Simulation summary

BaSnP2O8 in C2/m / r²SCAN+D3(BJ)-ATM / cell volume V 336.5 Å³ / number of formula units Z 2
La₅PdTe₄ in I4/mmm / r²SCAN+rVV10 / cell volume V 653.2 Å³ / number of atoms in the cell 20
Rb₂TlLuF₆ in Pc / hybrid DFT (HSE06) / cell volume V (20 atoms) 421.0 Å³ / volume per atom 21.05 Å³
HfPdAgAl in F4̄3m / MS-PBEl / cell volume V 268.8 Å³ / number of atoms in the cell 16
YInSc₂Te₂ in P4mm / vdW-DF2 / cell volume V 176.1 Å³ / number of atoms in the cell 6
Ag₂O in Fd3̄m / DFT (r2SCAN) / cell volume V (24 atoms) 847.4 Å³ / volume per atom 35.31 Å³
Cu₂RuO₅ in P1̄ / DFT (r2SCAN) / cell volume V 163.8 Å³ / number of formula units Z 2 / volume per atom 10.24 Å³
InGaAlSb3 in Imm2 / DFT (PBEsol) / cell volume V 369.2 Å³ / number of atoms in the cell 12 / volume per atom 30.76 Å³
Be₂Sn₂P₃Sb in C2 / hybrid DFT (HSE06) / cell volume V 344.1 Å³ / number of atoms in the cell 16
ScOBr in Pmmn / r²SCAN+rVV10 / cell volume V 120.8 Å³ / number of atoms in the cell 6
Cu₃AsS₄ in P4̄3m / PET-MAD-S 1.6 (machine-learned potential) / cell volume V 180.1 Å³ / number of atoms in the cell 8 / volume per atom 22.51 Å³
Mg₂TaN₃ in C2/m / DFT (r2SCAN) / cell volume V 249.4 Å³ / number of formula units Z 4
NiZnAs in F4̄3m / mBEEF / cell volume V (12 atoms) 172.7 Å³
Zr3TiO8 in P-4m2 / MACE-MPA-0+D3(BJ) (machine-learned potential) / cell volume V 133.9 Å³ / number of atoms in the cell 12
Zn₂AuGaTe₄ in I4̄2m / HSEsol / cell volume V 455.2 Å³ / number of formula units Z 2
KCaCoF₆ in P1 / PBE+U / cell volume V 428.8 Å³ / number of formula units Z 3
InGa₄P₃Sb₂ in R3m / HISS / cell volume V (hexagonal axes, 30 atoms) 727.6 Å³
Ba₂PdHg₃Ga₄ in P4̄m2 / PET-OMat-S (machine-learned potential) / cell volume V (Z = 1) 254.4 Å³
TiNbO₄ in Cmmm / MACE-MPA-0 (machine-learned potential) / cell volume V 138.3 Å³ / number of atoms in the cell 12 / volume per atom 11.53 Å³
Ru₂Ag₃As₅ in I4/mmm / r²SCAN+rVV10 / cell volume V 696.8 Å³ / number of formula units Z 4
C₂H₃AgClN in P2₁/m / r²SCAN+D3(BJ) / cell volume V 208.6 Å³ / number of formula units Z 2 / volume per atom 13.04 Å³
ScAgS₂ in C2 / vdW-DF3-opt1 / cell volume V 152.7 Å³ / number of formula units Z 2
Zr₄SiGe₃Te₂Se₂ in Fmm2 / DFT (r2SCAN) / cell volume V 1023 Å³ / number of formula units Z 4
KNa₂Au₃BiSb in R3m / SOGGA / cell volume V (hexagonal axes, 24 atoms) 610.7 Å³ / volume per atom 25.45 Å³